Simulation summary

r²SCAN+rVV10 with HSE06 band edges predicts that Cd on Ag's site in stannite Ag2CdGeSe4 [I-42m] (remark: further charges may be stable) has a charge-state transition level (0/+) referenced to the VBM of 0.86 eV and a charge-state transition level (0/+) under the CBM of 0.01 eV. DD-RSH-CAM gives a Ni substitutional on B (Ni_B) in h-boron nitride [P6₃/mmc] a charge-state transition level (−/0) referenced to the VBM of 2.75 eV, a charge-state transition level (−/0) under the CBM of 3.99 eV, a charge-state transition level (2−/−) referenced to the VBM of 6.61 eV and a charge-state transition level (2−/−) under the CBM of 0.12 eV. r²SCAN with HSE06 band edges gives a C substitutional on O (C_O) in monoclinic zirconium oxide [P2₁/c] (4e site (0.43, 0.17, 0.66)) (remark: further charges may be stable) a charge-state transition level (3+/4+) referenced to the VBM of 2.39 eV, a charge-state transition level (3+/4+) under the CBM of 2.82 eV, a charge-state transition level (+/3+) referenced to the VBM of 2.96 eV, a charge-state transition level (+/3+) under the CBM of 2.25 eV, a charge-state transition level (−/+) referenced to the VBM of 3.06 eV and a charge-state transition level (−/+) under the CBM of 2.15 eV. HSE06 hybrid DFT predicts that a vacancy on the Ge sublattice (V_Ge) in In₂GeSe [I4̄2d] (remark: further charges may be stable) has a charge-state transition level (+/2+) referenced to the VBM of 0.48 eV, a charge-state transition level (+/2+) under the CBM of 0.01 eV, a charge-state transition level (0/+) referenced to the VBM of 0.49 eV and a charge-state transition level (0/+) under the CBM of 0.00 eV. r²SCAN+rVV10 with HSE06 band edges predicts that N on Se's site in Zn4Te3Se [P-43m] has a charge-state transition level (−/0) referenced to the VBM of 0.08 eV and a charge-state transition level (−/0) under the CBM of 2.00 eV. PBE0 gives the vacancy–C complex (V_Si–C_Si) in α-quartz silicon dioxide (remark: C_Si–v_Si(-3) may not be converged; C_Si–v_Si(-4) may not be converged; C_Si–v_Si can rearrange into a lower defect) a charge-state transition level (4−/3−) referenced to the VBM of 5.97 eV. r²SCAN with HSE06 band edges predicts that a Ca substitutional on Lu (Ca_Lu) in Fr₃LuP₂O₈ [P3̄m1] (remark: further charges may be stable) has a charge-state transition level (−/0) referenced to the VBM of 1.42 eV and a charge-state transition level (−/0) under the CBM of 4.66 eV. HSE06 hybrid DFT predicts that O vacancy in Ba3ZnPtO6 [R-3c] (remark: further charges may be stable) has a charge-state transition level (+/2+) referenced to the VBM of 0.45 eV, a charge-state transition level (+/2+) under the CBM of 3.86 eV, a charge-state transition level (0/+) referenced to the VBM of 1.28 eV and a charge-state transition level (0/+) under the CBM of 3.03 eV. r2SCAN meta-GGA gives the P–O complex (P_Se–O_Se) in 2H-tungsten(IV) selenide a charge-state transition level (−/0) referenced to the VBM of 0.04 eV. HSE06 hybrid DFT gives a Mn substitutional on Ti (Mn_Ti) in sillenite-type TiBi₁₂O₂₀ a charge-state transition level (+/2+) referenced to the VBM of 0.37 eV, a charge-state transition level (+/2+) under the CBM of 3.16 eV, a charge-state transition level (2−/+) referenced to the VBM of 1.94 eV and a charge-state transition level (2−/+) under the CBM of 1.59 eV. HSE06 hybrid DFT predicts that Li on Sr's site in Sr6Y2Ga4O15 [C2] (site 2a at 0 0 0) (remark: further charges may be stable) has a charge-state transition level (0/+) referenced to the VBM of 0.53 eV, a charge-state transition level (0/+) under the CBM of 4.71 eV, a charge-state transition level (−/0) referenced to the VBM of 0.81 eV and a charge-state transition level (−/0) under the CBM of 4.42 eV. HSE06 hybrid DFT gives the Sc–C complex (Sc_Si–C_Si) in 4H-carborundum a charge-state transition level (0/+) referenced to the VBM of 0.22 eV, a charge-state transition level (0/+) under the CBM of 2.92 eV, a charge-state transition level (−/0) referenced to the VBM of 1.12 eV and a charge-state transition level (−/0) under the CBM of 2.02 eV. HSE06 hybrid DFT predicts that Mg on Al's site in Ga4AlSb5 [R3m] has a charge-state transition level (−/0) referenced to the VBM of 0.02 eV and a charge-state transition level (−/0) under the CBM of 0.94 eV. HSE06 hybrid DFT gives a Li interstitial defect (Liᵢ) in Au₂O₃ (digold trioxide) [Fdd2] (remark: further charges may be stable) a charge-state transition level (0/+) referenced to the VBM of 2.23 eV and a charge-state transition level (0/+) under the CBM of 0.28 eV. HSE06 hybrid DFT predicts that Ta on Si's site in amorphous Si2N2O (mean over sites) (remark: this method failed its lab check in oxides; a learned potential made the glass) has a charge-state transition level (0/+) referenced to the VBM of 2.47 eV, a charge-state transition level (0/+) under the CBM of 2.21 eV, a charge-state transition level (−/0) referenced to the VBM of 3.19 eV, a charge-state transition level (−/0) under the CBM of 1.49 eV, a charge-state transition level (−/+) referenced to the VBM of 2.83 eV and a charge-state transition level (−/+) under the CBM of 1.85 eV. r²SCAN+rVV10 with HSE06 band edges gives Ge on the In site (Ge_In) in InZnGeAs₃ [Cm] a charge-state transition level (0/+) referenced to the VBM of 0.30 eV and a charge-state transition level (0/+) under the CBM of 0.00 eV.